Calculated properties

Formula, Space group, Method, Result
monoclinic RhIrCl6, C2, r²SCAN+rVV10, single-layer electron affinity 4.76 eV; vertical distance between the top and bottom atoms of a layer 2.62 Å; monolayer strain on release from the crystal 0.0 %; layer-to-layer distance in the crystal 5.65 Å; shortest interlayer contact 3.56 Å
triclinic AgCuI2Br6, P-1, r²SCAN+rVV10, single-layer electron affinity 6.34 eV; net magnetisation M of the isolated layer 0.00 μB per formula unit; vertical distance between the top and bottom atoms of a layer 5.29 Å; layer-to-layer distance in the crystal 5.38 Å; shortest interlayer contact 3.24 Å
rhombohedral CmHCl2, R3m, r²SCAN+rVV10, single-layer electron affinity 3.71 eV; vertical distance between the top and bottom atoms of a layer 3.56 Å; monolayer strain on release from the crystal 0.0 %; layer-to-layer distance in the crystal 6.48 Å; shortest interlayer contact 3.67 Å